r2SCAN+U+rVV10 gives Rb2VBr2Cl4 (I4/mmm) a magnetic moment of 1.00 μB per formula unit. DFT (r2SCAN) predicts that Ti5VRh6 (Immm) has a magnetic moment of 0.00 μB per formula unit. DFT (r2SCAN) predicts that CsLaMgTe2S (Cmcm) has a magnetic moment of 0.00 μB per formula unit. DFT (r2SCAN) gives Y2NiRh (Fm-3m) a magnetic moment of 0.00 μB per formula unit. DFT (r2SCAN) gives NiRhCo8 (P4/m) (remark: another spin order may be lower) a magnetic moment of 16.73 μB per formula unit. HSE06+D3 predicts that CuAuInAlSe4 (I-4) has a magnetic moment of 0.00 μB per formula unit. r2SCAN+rVV10 predicts that ZrSe4 (P-1) has a magnetic moment of 0.00 μB per formula unit. r2SCAN+rVV10 predicts that TlPb2BiO4 (P4/nmm) has a magnetic moment of 0.00 μB per formula unit. DFT (r2SCAN) gives Ti2Nb5Mo4 (I4/mmm) a magnetic moment of 0.00 μB per formula unit. DFT (r2SCAN) gives BaCa2Au5 (Cmmm) a magnetic moment of 0.00 μB per formula unit. DFT (r2SCAN) predicts that Y2FeIr3P4 (P-4m2) has a magnetic moment of 0.00 μB per formula unit. hybrid DFT (HSE06) gives ScCo4Au (F-43m) a magnetic moment of 6.33 μB per formula unit. r2SCAN+rVV10 predicts that CsLaTe2 (R-3m) has a magnetic moment of 0.00 μB per formula unit. DFT (r2SCAN) predicts that PdPt2 (P63/mmc) has a magnetic moment of 0.00 μB per formula unit. DFT (r2SCAN) gives PrCuAl3 (I4mm) (remark: 4f moments left out) a magnetic moment of 0.00 μB per formula unit. DFT (r2SCAN) predicts that BPON2 (P21) has a magnetic moment of 0.00 μB per formula unit. DFT (PBEsol) predicts that YFeSi (P4/nmm) has a magnetic moment of 0.00 μB per formula unit. DFT (r2SCAN) predicts that Ge3Se4 (C2/m) has a magnetic moment of 0.00 μB per formula unit. DFT (r2SCAN) predicts that La3Co7Pt2 (R-3m) has a magnetic moment of 1.78 μB per formula unit. DFT (PBE) predicts that UTa5Si3 (C222) has a magnetic moment of 0.00 μB per formula unit. r2SCAN+rVV10 predicts that CuTa2Se5 (Cmcm) has a magnetic moment of 0.00 μB per formula unit. DFT (r2SCAN) gives PdBi (P213) a magnetic moment of 0.00 μB per formula unit. DFT (r2SCAN) predicts that SrInMnO4 (Pnma) has a magnetic moment of 0.00 μB per formula unit. DFT (LDA) predicts that MnNbO4 (Cmmm) (remark: not the ground state) has a magnetic moment of 2.71 μB per formula unit.